At the r2SCAN meta-GGA level, intermetallic V2CrRu (space group P4/mmm) shows an electron occupation of the 3d subshell per vanadium atom of 3.8, an occupied V 3d band centre relative to EF of -2.26 eV, an electron occupation of the 3d subshell per chromium atom of 5.2, an occupied Cr 3d band centre relative to EF of -2.03 eV, an electron occupation of the 4d subshell per ruthenium atom of 7.3 and an occupied Ru 4d band centre relative to EF of -3.52 eV.
At the r2SCAN meta-GGA level, YNi6As4 (yttrium nickel arsenide) (space group P-6m2) shows a volume-normalized absorption cross section of a small nanosphere in water (400–700 nm) of 16 μm²/μm³ and a volume-normalized absorption cross section of a small nanosphere in water (700–1350 nm) of 7.4 μm²/μm³.
According to r2SCAN+rVV10, the (110) surface plane of ZnGeSb2 (space group Pna21) (remark: perhaps lowered by a distortion) has a surface energy per unit area of 0.63 J/m^2.
According to r2SCAN meta-GGA, the (011) surface plane of Pd2GaSi (palladium gallium silicide) (space group P21) has a surface energy per unit area of 0.94 J/m^2.
At the r2SCAN meta-GGA level, Ca5Ir3O12 (calcium iridium oxide) (space group P-62m) (at 300 kelvin) shows a median group speed of heat-carrying modes in the direction of poorest heat conduction of 2.4 km s⁻¹ and a median relaxation time of heat-carrying phonons along the lowest-κ direction of 25 ps.
At the DFT-LDA level, the Hf_{Ta} defect in intermetallic Ta4Mo5 (space group I4/mmm) (1/12 substitution) shows a density of electronic states g(E) within roughly 0.4 eV on either side of the Fermi level of 0.706 states/eV per atom.
At the r2SCAN+rVV10 with HSE06 band edges level, the V_{P} defect in Zn2P2S6 (space group C2/m) shows a zero-phonon line energy E_ZPL for capture of a hole by the defect with charge -3 of 1.67 eV, a relaxation energy for hole capture in charge state -3 of 0.23 eV, an average phonon energy for hole capture in charge state -3 of 35 meV, a Huang–Rhys factor (lower bound) for hole capture in the -3 charge state of 6.5, a classical energy barrier for hole capture by multiphonon emission at charge -3 of 2.25 eV and a free-to-bound emission peak (radiative hole capture, initial q = -3) of 1.44 eV.
According to r2SCAN+rVV10, Ta0.8Hf0.13Sc0.07O2.37 glass (remark: a learned potential made the glass; this method failed its lab check; its conductivities tend to be low) has a vibrational thermal conductivity at 600 K in the Allen–Feldman model of 0.815 W/m·K.
According to DFT-LDA, YPt2Ge2 (space group P4/nmm) has a density of electronic states g(E) within roughly 0.2 eV on either side of the Fermi level of 0.550 states/eV per atom.
According to PBEsol+DMFT at 600 K, Li3Fe2SbO6 (space group Cm) (double counting: following, bands: pbesol, kelvin: 600) has a spectral weight on magnetic ions normalised to the total at the poorer edge of the DMFT energy gap, assigned 0 if there is no gap or a broad band sets it of 3 %.
At the r2SCAN meta-GGA level, Cu4Al (space group P21/m) shows a Cu 3d projected DOS at the Fermi level (states/eV per Cu atom) of 0.090 and an Al 3p projected DOS at the Fermi level (states/eV per Al atom) of 0.42.
According to r2SCAN meta-GGA, Y6InP2Se3 (space group C2/m) has a real part of the relative permittivity at 633 nm of 1.5 and an imaginary part of the dielectric constant at a wavelength of 633 nm of 6.7.
At the r2SCAN meta-GGA level, the (001) surface plane of Sc2Mg2CuAgAu2 (space group P-4m2) (ScMg termination above CuAu and, on the other side, AgAu termination above ScMg) shows a mean E_surf of 1.34 J/m^2 and a mean direction-averaged surface stress (tensile positive) of 1.3 N/m.
At the HSE06 hybrid DFT level, the (100) surface plane of ordered Mg0.5Zn0.5Se (space group Pmc21) (ZnSe termination above MgSe, from the bulk band edges) shows a surface electron affinity χ of 3.82 eV.
At the r2SCAN meta-GGA level, intermetallic Fe2Ni9Pd (space group P4/mmm) shows a formation energy from the elements of -0.07 eV atom⁻¹.
According to r2SCAN+U+rVV10, Mn2CrSbS6 (space group C2/c) (remark: the magnetic order is undecided) has a maximum local moment m_max of 4.27 μ_B, a saturation magnetization of 0.17 T, a spin polarization ratio at the Fermi energy (absolute value) of 100 % and an energetic preference for ferromagnetism over the lowest-lying alternative ordering of -10 meV per magnetic atom.